[r²SCAN+U+rVV10 shifted to the HSE06 gap] rubidium manganese indium bromide Rb₃MnIn₃Br₈ [R-3m]: refractive index at long wavelengths = 1.87, electronic permittivity = 3.49, refractive index at 589 nm = 1.94, birefringence at long wavelengths = 0.044, birefringence at 589 nm = 0.051, Abbe number = 16
[r²SCAN shifted to the HSE06 gap] lithium bismuth scandium oxide Li₄BiScO₆ [C2]: refractive index at long wavelengths = 1.97, electronic permittivity = 3.89, refractive index at 589 nm = 2.03, birefringence at long wavelengths = 0.071, birefringence at 589 nm = 0.080, Abbe number = 22